Calculated properties

- Ti₈AlC₄ (space group I4/m, no. 87): r²SCAN volume per atom 13.4 Å³ per atom
- Ca2MgPuO6 (space group P21/c): r2SCAN+U Pu 6d PDOS per atom integrated over occupied states 1.7, DOS-weighted average of E − E_VBM over occupied Pu 6d states -3.94 eV, Pu 5f PDOS per atom integrated over occupied states 4.7, DOS-weighted average of E − E_VBM over occupied Pu 5f states -2.27 eV, O 2p PDOS per atom integrated over occupied states 4.9, DOS-weighted average of E − E_VBM over occupied O 2p states -2.74 eV